{"formula": "orthorhombic perovskite BaTiO3", "case": "neutral Ba vacancy, in the barium-rich limit", "xc": "DFT (r2SCAN)", "unrelaxed defect formation energy [eV]": 10.56}
{"formula": "Mg2Al4Si5O18", "sg": "No. 66", "case": "neutral Al vacancy, 8k site at (0.25, 0.25, 0.25), Al-rich conditions", "xc": "DFT (r2SCAN)", "unrelaxed defect formation energy [eV]": 13.97, "change in total magnetic moment [μ_B]": 1}
{"formula": "intermetallic Pd7Ga3", "sg": "No. 12", "case": "neutral Pd vacancy, under Pd-rich conditions, 4i site with fractional coordinates 0.21, 0, 0.64", "xc": "DFT (r2SCAN)", "unrelaxed defect formation energy [eV]": 1.44, "change in total magnetic moment [μ_B]": 0.0}
{"formula": "intermetallic Co2CrGa", "sg": "No. 225", "case": "neutral Co vacancy, in the cobalt-rich limit", "xc": "DFT (r2SCAN)", "unrelaxed defect formation energy [eV]": 1.56, "change in total magnetic moment [μ_B]": 1.2}